Computed values

Calculations on the barium gold sulfide BaAu2S2 [I41/amd] with r²SCAN+rVV10 yield a mass-specific heat capacity at 300 K of 0.197 J g⁻¹ K⁻¹.